First-principles data

formula & space group & method & result \\
\hline
Al₂CoY & Cmcm, no. 63 & MACE-MPA-0 (machine-learned potential) & cell volume V 282.5 Å³; number of atoms in the cell 16; volume per atom 17.65 Å³ \\
diamond cubic Si & Fd-3m & WC & cell volume V 160.8 Å³; number of atoms in the cell 8 \\
F₇KMn₂ & P-1, no. 2 & PBE & cell volume V 317.2 Å³; number of formula units Z 2; volume per atom 15.86 Å³ \\
Ca₂H₆Os & P-3m1, no. 164 & r2SCAN & cell volume V (9 atoms) 94.50 Å³ \\
cubic SrF2 & Fm-3m & PBE & cell volume V 198.0 Å³; number of formula units Z 4; volume per atom 16.50 Å³ \\
orthorhombic silicon(IV) selenide & Ibam, no. 72 & r2SCAN+D3(BJ) & cell volume V 335.6 Å³; number of atoms in the cell 12; volume per atom 27.97 Å³ \\
MgTi4N5 & Immm & r2SCAN & cell volume V 190.4 Å³; number of formula units Z 2; volume per atom 9.520 Å³ \\
AGS & P2₁/c, no. 14 & r2SCAN & cell volume V 341.0 Å³; number of formula units Z 4 \\
AsFSrZn & P4/nmm, no. 129 & SevenNet-0 (machine-learned potential) & cell volume V 157.2 Å³; number of atoms in the cell 8 \\
CeClTe & P4/nmm, no. 129 & r2SCAN & cell volume V (6 atoms) 168.3 Å³; volume per atom 28.05 Å³ \\
Cl₆Cs₂Ta & Fm-3m, no. 225 & r2SCAN+rVV10 & cell volume V (Z = 4) 1067 Å³; volume per atom 29.63 Å³ \\
CoFe₄Zr₅ & P4/mmm, no. 123 & EAM (force field) & cell volume V (10 atoms) 157.2 Å³; volume per atom 15.72 Å³ \\
Ti3VO6 & R3 & PBE & cell volume V (hexagonal axes, 30 atoms) 314.0 Å³ \\
Br₂Li₅N & Immm, no. 71 & r2SCAN & cell volume V 272.4 Å³; number of formula units Z 2 \\
O₆S₂V & P2₁/c, no. 14 & PBE+U & cell volume V 272.5 Å³; number of formula units Z 2 \\
tungsten diphosphide & C2/m, no. 12 & PBEsol & cell volume V 173.0 Å³; number of atoms in the cell 12 \\
SiYZn & I4₁md, no. 109 & N12 & cell volume V (12 atoms) 224.7 Å³ \\
Co₂O₆SrTh & P1, no. 1 & r2SCAN & cell volume V 112.7 Å³; number of formula units Z 1; volume per atom 11.27 Å³ \\
AlMg₆Zn & P4/mmm, no. 123 & PET-OMAD-S (machine-learned potential) & cell volume V (Z = 1) 161.0 Å³; volume per atom 20.12 Å³ \\
Cd₈S₃Se₅ & R3m, no. 160 & SevenNet-l3i5 (machine-learned potential) & cell volume V (hexagonal axes) 1367 Å³; number of formula units Z 3; volume per atom 28.48 Å³ \\
Cu₂Pt & P-3m1, no. 164 & vdW-DF-cx & cell volume V (Z = 1) 38.93 Å³ \\
InP2O4Br & P4/mmm & LDA & cell volume V (Z = 1) 99.75 Å³ \\
beta-CuBr & P63mc & PET-OMAD-S (machine-learned potential) & cell volume V (Z = 2) 87.22 Å³; volume per atom 21.81 Å³ \\
Cu₂GaZr & Fm-3m, no. 225 & PET-OMat-S (machine-learned potential) & cell volume V 241.6 Å³; number of formula units Z 4 \\